Calculations on O₄PoSr₂ [Pbam] with r²SCAN yield a unit cell volume of 228.2 Å³ and a number of atoms in the cell of 14.

With HSE06, we obtain for AlV₅ [Cmmm] a volume of the unit cell of 161.0 Å³, a number of atoms in the cell of 12 and a volume per atom of 13.42 Å³.

With r²SCAN, we obtain for Ca₂N₃U [Immm] a volume of the unit cell of 178.0 Å³ and a number of atoms in the cell of 12.

Calculations on AlMgS₄Sc [Imma] with PET-OMAD-S (machine-learned potential) yield a volume of the conventional unit cell of 550.7 Å³, a number of formula units Z of 4 and a volume per atom of 19.67 Å³.

With GGA-PBEsol, we obtain for Ti4AuTl3 [P4/mmm] a conventional cell volume of 147.4 Å³ and a number of atoms in the cell of 8.

With SevenNet-l3i5 (machine-learned potential), we obtain for Ge₃P₄ [I4̄3d] a cell volume (28 atoms) of 552.7 Å³.

Calculations on NiPtTe₂ [P3̄m1] with PET-OMat-S (machine-learned potential) yield a unit cell volume of 81.44 Å³, a number of formula units Z of 1 and a volume per atom of 20.36 Å³.

With HSE06, we obtain for Bi₂Fe₄O₉ [Pbam] a unit cell volume of 410.4 Å³, a number of atoms in the cell of 30 and a volume per atom of 13.68 Å³.

Calculations on Co₂Fe₅Ni₃ [P4/mmm] with GGA-PBE yield a cell volume V (Z = 1) of 113.4 Å³.

Calculations on HgMg₃S₂Te₂ [P3m1] with r²SCAN yield a unit-cell volume of 227.3 Å³, a number of formula units Z of 1 and a volume per atom of 28.41 Å³.

With r²SCAN, we obtain for AlN₅Sc₄ [Immm] a unit cell volume of 217.6 Å³ and a number of atoms in the cell of 20.

Calculations on AcFe₂LaO₆ [R3̄] with r2SCAN+U yield a unit-cell volume (hexagonal axes) of 745.8 Å³ and a number of formula units Z of 6.

With r2SCAN+rVV10, we obtain for Be₁₇W₂ [R3̄m] a cell volume V (hexagonal axes, 57 atoms) of 481.1 Å³.

With r²SCAN, we obtain for Mg₂Sr [I4₁/amd] a conventional cell volume of 375.9 Å³, a number of formula units Z of 4 and a volume per atom of 31.32 Å³.

With LDA, we obtain for MgAu2Al [Fm-3m] a unit cell volume of 257.1 Å³ and a number of atoms in the cell of 16.

Calculations on NiAs-type magnesium telluride with r²SCAN yield a unit cell volume (4 atoms) of 105.3 Å³.

Calculations on LaAg2Sn [P63/mmc] with GGA-PBEsol yield a conventional cell volume of 185.6 Å³ and a number of formula units Z of 2.

With GGA-PBEsol, we obtain for MoN₆Zr₅ [P3̄m1] a volume of the conventional unit cell of 137.3 Å³ and a number of atoms in the cell of 12.

Calculations on InGa2N3 [P3m1] with GGA-PBEsol yield a cell volume of 76.23 Å³ and a number of atoms in the cell of 6.

With HSE03, we obtain for CoRuY₄ [I422] a unit cell volume of 287.1 Å³ and a number of atoms in the cell of 12.

With r2SCAN+U, we obtain for Li6Ni13Si6O32 [C2/m] a volume of the unit cell of 1026 Å³ and a number of formula units Z of 2.

Calculations on Rh3CuGa2 [P-3m1] with r²SCAN yield a unit cell volume (Z = 1) of 79.20 Å³.

With GGA-PBEsol, we obtain for CoCuPdPt [F4̄3m] a conventional cell volume (Z = 4) of 208.8 Å³.

With r²SCAN, we obtain for Hf₉Pd₄Pt [P4/mmm] a unit-cell volume of 268.5 Å³ and a number of atoms in the cell of 14.